Computed values

When InSc$_2$AlO$_6$ (R3) is calculated with LDA, the volume of the unit cell (hexagonal axes) is 323.5 Å³ and the number of formula units Z is 3.
We ran SevenNet-l3i5+D3(BJ) (machine-learned potential) on R-13 (Cmc2$_1$) and found that its volume of the unit cell (Z = 4) is 335.3 Å³.
When TlIrSe3 (Cmcm) is calculated with r²SCAN+rVV10, the volume of the unit cell (Z = 4) is 484.4 Å³ and the volume per atom is 24.22 Å³.
We ran r²SCAN+rVV10 on Hg$_2$Zn$_3$(CN)$_4$Cl$_2$ (C222) and found that its volume of the unit cell (Z = 2) is 865.5 Å³.
When Ga4B2As3Sb3 (P3m1) is calculated with B1WC, the volume of the unit cell (Z = 1) is 264.8 Å³.
When copper aluminum telluride (Pm) is calculated with rev-vdW-DF2+U (remark: doubtful), the volume of the unit cell is 106.1 Å³, the number of formula units Z is 1 and the volume per atom is 26.52 Å³.
When MgAlNbWN$_4$ (P3m1) is calculated with r²SCAN, the volume of the unit cell is 77.36 Å³ and the number of atoms in the cell is 8.
We ran CHGNet 0.3.0 (machine-learned potential) on AgNi (P4/mmm) and found that its volume of the unit cell is 28.88 Å³ and its number of formula units Z is 1.
We ran r²SCAN on Rh$_2$Sn (Pnma) and found that its volume of the unit cell is 188.6 Å³ and its number of formula units Z is 4.
When KAs$_4$O$_6$Br (P6/mmm) is calculated with r²SCAN+rVV10, the volume of the unit cell (12 atoms) is 210.4 Å³ and the volume per atom is 17.53 Å³.
We ran PET-OMat-S (machine-learned potential) on Ni$_2$GeSi (P4/nmm) and found that its volume of the unit cell (8 atoms) is 99.17 Å³.
When ScTiVIr$_2$ (I$\bar{4}$m2) is calculated with GGA-PBEsol (remark: doubtful: it relaxed to a cell whose proportions differ from the given one's by over 8%), the volume of the unit cell (Z = 2) is 174.4 Å³.
When Rh2Sn3Ge (Fmm2) is calculated with PET-OMat-S (machine-learned potential), the volume of the unit cell is 463.0 Å³ and the number of atoms in the cell is 24.
We ran PBE+U on CsFe2F7 (I4/mcm) and found that its volume of the unit cell (40 atoms) is 653.2 Å³.
When Sc$_2$AgIn (P4/mmm) is calculated with r²SCAN, the volume of the unit cell (4 atoms) is 84.80 Å³.
When MoGeSi (Pmc2$_1$) is calculated with PET-OMAD-S (machine-learned potential), the volume of the unit cell (Z = 4) is 176.1 Å³ and the volume per atom is 14.68 Å³.
We ran r²SCAN on strontium hafnate (Cmcm) and found that its volume of the unit cell (20 atoms) is 269.6 Å³ and its volume per atom is 13.48 Å³.
When Ag$_2$Al$_2$TeSe$_3$ (C2) is calculated with GGA-PBEsol, the volume of the unit cell is 406.7 Å³ and the number of atoms in the cell is 16.
When silver tantalate (R$\bar{3}$c) is calculated with GGA-PBEsol, the volume of the unit cell (hexagonal axes, Z = 6) is 360.2 Å³ and the volume per atom is 12.01 Å³.
When zinc(II) oxide (I4/m) is calculated with B3LYP, the volume of the unit cell is 232.6 Å³ and the number of formula units Z is 8.
When Mo$_2$Ni$_3$Ge (P6$_3$/mmc) is calculated with r²SCAN, the volume of the unit cell is 149.2 Å³ and the number of atoms in the cell is 12.
When CeNi$_2$Al$_4$Ge$_2$ (P$\bar{3}$m1) is calculated with r²SCAN, the volume of the unit cell is 311.6 Å³, the number of formula units Z is 2 and the volume per atom is 17.31 Å³.
When Au$_2$InGa (P2$_1$/m) is calculated with r²SCAN, the volume of the unit cell (8 atoms) is 157.0 Å³.
We ran GGA-PBE on GeSn$_5$N$_8$ (Pm) and found that its volume of the unit cell is 227.3 Å³ and its number of formula units Z is 1.